According to HSE06 hybrid DFT, IrN₂ (P2₁/c, no. 14) (ε_[010] = +1%, uniaxial) has a distance from Ir to its farthest first-shell neighbor of 2.130 Å and a mean lateral strain ε_lat of -0.115 %.